Computed values

At the r2SCAN meta-GGA level, Mg2HgZnTe4 in #156 shows an average electron effective mass of 0.10 m_0.
At the r2SCAN meta-GGA level, Ti2NiP5 in Pnma shows a shear modulus G of 102 GPa, a Young's modulus E of 247 GPa, a transverse contraction ratio of 0.21, a ρ_calc of 4.48 g cm⁻³, a K of 144 GPa and a universal anisotropy index (5G_V/GR + KV/KR − 6) of 0.07.
According to BLYP, BeZn3Te3S in #8 has a harmonic mean of the directional hole effective masses of 0.270 m_0.
At the r2SCAN+rVV10 with HSE06 band edges level, Ho on Ag's site in BaAg2GeSe4 in I222 (in the growth that favours it most) (remark: further charges may be stable) shows a formation energy with the Fermi level at midgap of 2.86 eV.